DFT results

Crystal, Space group, Method, Result
LiIn₂PuI₆, R3, r2SCAN+U, μ_0M 0.14 T
C₁₁H₁₆N₂O₂S, P-1, r2SCAN+rVV10, ΔE_f -0.17 eV per atom